{"compound": "Mn2VAl", "space_group": "P4/mmm", "method": "r²SCAN", "electrons per atom (filled shells, Mn 3d)": 5.7, "band centre from the Fermi level (filled shells, Mn 3d) [eV]": -2.85, "electrons per atom (filled shells, V 3d)": 3.9, "band centre from the Fermi level (filled shells, V 3d) [eV]": -2.00, "electrons per atom (filled shells, Al 3p)": 2.7, "band centre from the Fermi level (filled shells, Al 3p) [eV]": -3.53}
{"compound": "(NO)(BrOF4)", "space_group": "Pnma", "method": "r2SCAN+rVV10", "electrons per atom (filled shells, F 2p)": 5.5, "band centre from the valence band top (filled shells, F 2p) [eV]": -1.85}
{"compound": "dittmarite-type KMgPO4·H2O", "method": "r²SCAN", "electrons per atom (filled shells, O 2p)": 5.1, "band centre from the valence band top (filled shells, O 2p) [eV]": -2.56}
{"compound": "Am2Pd2Zn", "space_group": "Immm", "method": "r²SCAN", "electrons per atom (filled shells, Am 6d)": 1.9, "band centre from the Fermi level (filled shells, Am 6d) [eV]": -2.48, "electrons per atom (filled shells, Am 5f)": 6.7, "band centre from the Fermi level (filled shells, Am 5f) [eV]": -0.56, "electrons per atom (filled shells, Pd 4d)": 9.3, "band centre from the Fermi level (filled shells, Pd 4d) [eV]": -3.27}
{"compound": "Ti5Ru", "space_group": "P6_3/mmc", "method": "r²SCAN", "electrons per atom (filled shells, Ti 3d)": 2.9, "band centre from the Fermi level (filled shells, Ti 3d) [eV]": -1.18, "electrons per atom (filled shells, Ru 4d)": 7.5, "band centre from the Fermi level (filled shells, Ru 4d) [eV]": -2.72}
{"compound": "Cs2Pd2UTe4", "space_group": "C2/m", "method": "r2SCAN+rVV10", "electrons per atom (filled shells, Cs 5p)": 6.0, "band centre from the Fermi level (filled shells, Cs 5p) [eV]": -9.37, "electrons per atom (filled shells, Pd 4d)": 9.4, "band centre from the Fermi level (filled shells, Pd 4d) [eV]": -2.61, "electrons per atom (filled shells, U 6d)": 2.7, "electrons per atom (filled shells, U 5f)": 2.9}
{"compound": "Rb2Bi2S3F2", "space_group": "C2/m", "method": "r2SCAN+rVV10", "electrons per atom (filled shells, Rb 4p)": 6.0, "band centre from the valence band top (filled shells, Rb 4p) [eV]": -10.03, "electrons per atom (filled shells, Bi 6s)": 1.9, "band centre from the valence band top (filled shells, Bi 6s) [eV]": -9.58, "electrons per atom (filled shells, Bi 6p)": 1.7, "band centre from the valence band top (filled shells, Bi 6p) [eV]": -3.51}
{"compound": "Ta5Mo4Pd", "space_group": "P4/mmm", "method": "r²SCAN", "electrons per atom (filled shells, Ta 5d)": 3.8, "band centre from the Fermi level (filled shells, Ta 5d) [eV]": -2.37, "electrons per atom (filled shells, Mo 4d)": 5.4, "band centre from the Fermi level (filled shells, Mo 4d) [eV]": -2.17, "electrons per atom (filled shells, Pd 4d)": 9.1, "band centre from the Fermi level (filled shells, Pd 4d) [eV]": -4.24}
{"compound": "Pr(HPO3)(H2PO2)·2H2O", "space_group": "P2_12_12_1", "method": "r2SCAN+rVV10", "electrons per atom (filled shells, Pr 5d)": 1.1, "band centre from the valence band top (filled shells, Pr 5d) [eV]": -3.13, "electrons per atom (filled shells, H 1s)": 0.7, "band centre from the valence band top (filled shells, H 1s) [eV]": -4.76, "electrons per atom (filled shells, P 3p)": 1.7, "band centre from the valence band top (filled shells, P 3p) [eV]": -4.89}
{"compound": "ZnCoP2O7", "space_group": "C2", "method": "r2SCAN+U", "electrons per atom (filled shells, Zn 3d)": 10, "band centre from the valence band top (filled shells, Zn 3d) [eV]": -4.53, "electrons per atom (filled shells, Co 3d)": 7.2, "band centre from the valence band top (filled shells, Co 3d) [eV]": -2.31, "electrons per atom (filled shells, P 3p)": 1.1, "band centre from the valence band top (filled shells, P 3p) [eV]": -6.32}
{"compound": "Zr3Fe2Ga4", "space_group": "C2/m", "method": "r²SCAN", "electrons per atom (filled shells, Zr 4d)": 3.1, "band centre from the Fermi level (filled shells, Zr 4d) [eV]": -1.97, "electrons per atom (filled shells, Fe 3d)": 6.7, "band centre from the Fermi level (filled shells, Fe 3d) [eV]": -2.45, "electrons per atom (filled shells, Ga 4s)": 1.1, "band centre from the Fermi level (filled shells, Ga 4s) [eV]": -6.93}
{"compound": "Mn4O7F", "space_group": "P2_1", "method": "r2SCAN+U", "electrons per atom (filled shells, Mn 3d)": 4.8, "band centre from the Fermi level (filled shells, Mn 3d) [eV]": -4.67, "electrons per atom (filled shells, O 2p)": 4.9, "band centre from the Fermi level (filled shells, O 2p) [eV]": -3.80, "electrons per atom (filled shells, F 2p)": 5.6, "band centre from the Fermi level (filled shells, F 2p) [eV]": -5.87}
{"compound": "Sc3MgFe", "space_group": "Pmma", "method": "r²SCAN", "electrons per atom (filled shells, Sc 3d)": 2.0, "band centre from the Fermi level (filled shells, Sc 3d) [eV]": -1.25, "electrons per atom (filled shells, Fe 3d)": 6.9, "band centre from the Fermi level (filled shells, Fe 3d) [eV]": -1.92}
{"compound": "MnTa2Se2S4", "space_group": "Cc", "method": "r2SCAN+rVV10", "electrons per atom (filled shells, Mn 3d)": 5.5, "band centre from the Fermi level (filled shells, Mn 3d) [eV]": -2.97, "electrons per atom (filled shells, Ta 5d)": 3.8, "electrons per atom (filled shells, Se 4p)": 4.4, "band centre from the Fermi level (filled shells, Se 4p) [eV]": -3.31, "electrons per atom (filled shells, S 3p)": 4.4}
{"compound": "La8Co4Au", "space_group": "C2/m", "method": "r²SCAN", "electrons per atom (filled shells, La 5d)": 2.3, "band centre from the Fermi level (filled shells, La 5d) [eV]": -1.54, "electrons per atom (filled shells, La 4f)": 0.2, "band centre from the Fermi level (filled shells, La 4f) [eV]": -1.50, "electrons per atom (filled shells, Co 3d)": 7.9, "band centre from the Fermi level (filled shells, Co 3d) [eV]": -1.65}
{"compound": "NaAgZrSe3", "space_group": "P2_1/m", "method": "r²SCAN", "electrons per atom (filled shells, Ag 4d)": 9.8, "band centre from the valence band top (filled shells, Ag 4d) [eV]": -4.42, "electrons per atom (filled shells, Zr 4d)": 2.7, "electrons per atom (filled shells, Se 4p)": 4.7, "band centre from the valence band top (filled shells, Se 4p) [eV]": -2.65}
{"compound": "Ba3Pd4Ge4", "space_group": "Immm", "method": "r²SCAN", "electrons per atom (filled shells, Ge 4p)": 3.2, "band centre from the Fermi level (filled shells, Ge 4p) [eV]": -2.53}
{"compound": "CoRh4Ga5", "space_group": "P4/mmm", "method": "r²SCAN", "electrons per atom (filled shells, Ga 4p)": 2.1, "band centre from the Fermi level (filled shells, Ga 4p) [eV]": -4.79}
{"compound": "MoO2(HPO4)·H2O", "space_group": "P2_1/m", "method": "r2SCAN+rVV10", "electrons per atom (filled shells, O 2p)": 4.9, "band centre from the valence band top (filled shells, O 2p) [eV]": -2.72}
{"compound": "CsBiIn2Br6", "space_group": "R3", "method": "r2SCAN+rVV10", "electrons per atom (filled shells, Cs 5p)": 6.0, "band centre from the valence band top (filled shells, Cs 5p) [eV]": -8.69, "electrons per atom (filled shells, Bi 6s)": 2.0, "band centre from the valence band top (filled shells, Bi 6s) [eV]": -10.81, "electrons per atom (filled shells, Bi 6p)": 2.0, "electrons per atom (filled shells, In 5s)": 1.9}
{"compound": "Sr3Pt4Zn4", "space_group": "Immm", "method": "r²SCAN", "electrons per atom (filled shells, Pt 5d)": 9.5, "band centre from the Fermi level (filled shells, Pt 5d) [eV]": -2.98, "electrons per atom (filled shells, Zn 3d)": 10, "band centre from the Fermi level (filled shells, Zn 3d) [eV]": -7.34}
{"compound": "Y3GeS6", "space_group": "Cmc2_1", "method": "r²SCAN", "electrons per atom (filled shells, Y 4d)": 1.7, "electrons per atom (filled shells, Ge 4s)": 1.6, "band centre from the Fermi level (filled shells, Ge 4s) [eV]": -8.79, "electrons per atom (filled shells, Ge 4p)": 2.0, "electrons per atom (filled shells, S 3p)": 4.7, "band centre from the Fermi level (filled shells, S 3p) [eV]": -3.71}
{"compound": "Mg5Rh2", "space_group": "Ibam", "method": "r²SCAN", "electrons per atom (filled shells, Rh 4d)": 9.1, "band centre from the Fermi level (filled shells, Rh 4d) [eV]": -2.03}
{"compound": "quadruple perovskite CeCu3Mn4O12", "method": "r2SCAN+U", "electrons per atom (filled shells, Mn 3d)": 4.8, "band centre from the Fermi level (filled shells, Mn 3d) [eV]": -4.77, "electrons per atom (filled shells, O 2p)": 5.0, "band centre from the Fermi level (filled shells, O 2p) [eV]": -4.37}
{"compound": "PuPd2Si2", "space_group": "I4/mmm", "method": "r²SCAN", "electrons per atom (filled shells, Pu 6d)": 2.5, "band centre from the Fermi level (filled shells, Pu 6d) [eV]": -3.21, "electrons per atom (filled shells, Pu 5f)": 5.3, "band centre from the Fermi level (filled shells, Pu 5f) [eV]": -1.13, "electrons per atom (filled shells, Pd 4d)": 9.2, "band centre from the Fermi level (filled shells, Pd 4d) [eV]": -3.81}
{"compound": "Pd8GaSn2", "space_group": "Immm", "method": "r²SCAN", "electrons per atom (filled shells, Sn 5s)": 1.3, "band centre from the Fermi level (filled shells, Sn 5s) [eV]": -8.14, "electrons per atom (filled shells, Sn 5p)": 2.5, "band centre from the Fermi level (filled shells, Sn 5p) [eV]": -3.91}
{"compound": "BiMnPa2O8", "space_group": "I-4", "method": "r²SCAN", "electrons per atom (filled shells, Bi 6s)": 1.8, "band centre from the valence band top (filled shells, Bi 6s) [eV]": -8.23, "electrons per atom (filled shells, Bi 6p)": 1.1, "band centre from the valence band top (filled shells, Bi 6p) [eV]": -4.89, "electrons per atom (filled shells, Mn 3d)": 4.9, "band centre from the valence band top (filled shells, Mn 3d) [eV]": -2.76}
{"compound": "Pd5AuP2", "space_group": "Immm", "method": "r²SCAN", "electrons per atom (filled shells, Pd 4d)": 9.1, "band centre from the Fermi level (filled shells, Pd 4d) [eV]": -3.49, "electrons per atom (filled shells, Au 5d)": 9.8, "band centre from the Fermi level (filled shells, Au 5d) [eV]": -3.84, "electrons per atom (filled shells, P 3p)": 3.4, "band centre from the Fermi level (filled shells, P 3p) [eV]": -5.35}
{"compound": "K2PdBrCl3", "space_group": "Amm2", "method": "r2SCAN+rVV10", "electrons per atom (filled shells, Cl 3p)": 5.6, "band centre from the valence band top (filled shells, Cl 3p) [eV]": -2.44}
{"compound": "Pb2Mo(PO4)(P2O7)", "space_group": "P2_1/c", "method": "r2SCAN+U", "electrons per atom (filled shells, Pb 6s)": 1.9, "band centre from the valence band top (filled shells, Pb 6s) [eV]": -5.74, "electrons per atom (filled shells, Pb 6p)": 0.8, "band centre from the valence band top (filled shells, Pb 6p) [eV]": -4.46, "electrons per atom (filled shells, Mo 4d)": 4.0, "band centre from the valence band top (filled shells, Mo 4d) [eV]": -2.52}
{"compound": "Y3Ge5", "space_group": "Fdd2", "method": "r²SCAN", "electrons per atom (filled shells, Y 4d)": 2.2, "band centre from the Fermi level (filled shells, Y 4d) [eV]": -2.61, "electrons per atom (filled shells, Ge 4s)": 1.4, "band centre from the Fermi level (filled shells, Ge 4s) [eV]": -8.76, "electrons per atom (filled shells, Ge 4p)": 2.8, "band centre from the Fermi level (filled shells, Ge 4p) [eV]": -3.16}
{"compound": "YScPTe", "space_group": "R3m", "method": "r²SCAN", "electrons per atom (filled shells, Y 4d)": 2.1, "electrons per atom (filled shells, Sc 3d)": 1.8, "band centre from the Fermi level (filled shells, Sc 3d) [eV]": -2.72, "electrons per atom (filled shells, P 3p)": 4.0, "band centre from the Fermi level (filled shells, P 3p) [eV]": -3.21, "electrons per atom (filled shells, Te 5s)": 1.7}